DFT results

When AlInPd4La2 in P-3m1, No. 164 is calculated with GGA-PBEsol, the unit-cell volume (8 atoms) is 165.7 Å³.
When CsBS2 in Immm, No. 71 is calculated with PET-OMat-S (machine-learned potential), the volume of the unit cell (16 atoms) is 437.7 Å³.
When Al7Co in Fm-3m, No. 225 is calculated with SOGGA, the unit cell volume (Z = 4) is 469.3 Å³.
We ran HSE06 hybrid DFT on PbBaSeTe in R3m, No. 160 and found that its cell volume (hexagonal axes) is 430.4 Å³ and its number of formula units Z is 3.
When Ba2PdO3 in Immm is calculated with r²SCANh, the cell volume V is 208.8 Å³ and the number of atoms in the cell is 12.
We ran r2SCAN meta-GGA on PdYAs in P6_3/mmc, No. 194 and found that its volume of the conventional unit cell is 120.3 Å³ and its number of atoms in the cell is 6.
When Ni2Fe2Co3 in Cm is calculated with GGA-PBEsol, the volume of the unit cell (Z = 2) is 148.3 Å³ and the volume per atom is 10.59 Å³.
We ran MACE-MPA-0 (machine-learned potential) on Al3Y2BN6 in P3m1, No. 156 and found that its unit cell volume (Z = 1) is 150.3 Å³ and its volume per atom is 12.53 Å³.
We ran r2SCAN meta-GGA on Tl in P6_3/mmc, No. 194 and found that its cell volume is 60.49 Å³ and its number of atoms in the cell is 2.
We ran SevenNet-0 (machine-learned potential) on VNbRu2O8 in Immm, No. 71 and found that its unit cell volume is 269.2 Å³ and its number of formula units Z is 2.
We ran r²SCAN+rVV10 on AgNiY in Cmcm, No. 63 and found that its volume of the conventional unit cell (12 atoms) is 222.0 Å³.
When Al4Hf2C5 in R-3m, No. 166 is calculated with r2SCAN meta-GGA, the volume of the conventional unit cell (hexagonal axes) is 389.7 Å³ and the number of formula units Z is 3.
We ran r²SCAN+rVV10 on YSb2 in C2/m, No. 12 and found that its volume of the unit cell (Z = 4) is 330.6 Å³.
We ran MACE-MPA-0 (machine-learned potential) on KLuF4 in R-3m and found that its volume of the unit cell (hexagonal axes, 18 atoms) is 284.6 Å³.
When InIrPdCa2 in Pmmm, No. 47 is calculated with GGA-PBEsol, the volume of the unit cell (10 atoms) is 219.5 Å³.
We ran optB88-vdW on AgLi3F4 in Pm-3m, No. 221 and found that its volume of the conventional unit cell is 93.75 Å³, its number of atoms in the cell is 8 and its volume per atom is 11.72 Å³.
When Cd7S4TeSe2 in Cm is calculated with r2SCAN meta-GGA, the unit cell volume is 772.7 Å³, the number of formula units Z is 2 and the volume per atom is 27.60 Å³.
We ran PET-OMat-S (machine-learned potential) on Al5Ag2Ta in I4/mmm, No. 139 and found that its cell volume V (Z = 2) is 264.9 Å³.
We ran GGA-PBEsol on MnW3V4 in P4/mmm, No. 123 and found that its volume of the conventional unit cell is 108.4 Å³, its number of formula units Z is 1 and its volume per atom is 13.55 Å³.
When TiO2(B) in C2/m, No. 12 is calculated with DFT-LDA, the volume of the conventional unit cell is 277.9 Å³ and the number of atoms in the cell is 24.
We ran revPBE+D3(BJ)-ATM on ScAsO4 in I-4 and found that its volume of the unit cell is 244.5 Å³ and its number of atoms in the cell is 12.
When ZrSe2Br2 in C2/m, No. 12 is calculated with HSE06+D3, the cell volume is 568.2 Å³ and the number of formula units Z is 4.
When SbF3 in Fm-3m, No. 225 is calculated with PET-OMAD-S (machine-learned potential), the volume of the conventional unit cell (16 atoms) is 175.9 Å³ and the volume per atom is 10.99 Å³.
When ordered SrSe0.25Te0.75 in Cmmm, No. 65 is calculated with r2SCAN meta-GGA, the unit cell volume is 576.6 Å³ and the number of atoms in the cell is 16.